Calculated properties

r2SCAN meta-GGA predicts that tetragonal MgRuTeO6 in #102 has a unit cell volume (Z = 2) of 194.9 Å³ and a volume per atom of 10.83 Å³. BEEF-vdW gives VW2MoSi8 in P4/mmm a unit cell volume (Z = 1) of 160.5 Å³. Tersoff (force field) predicts that orthorhombic Ge in #63 has a volume of the unit cell (8 atoms) of 181.0 Å³. r2SCAN meta-GGA gives cubic Au4Ca4BiSb3 in #215 a unit-cell volume of 314.5 Å³ and a number of atoms in the cell of 12.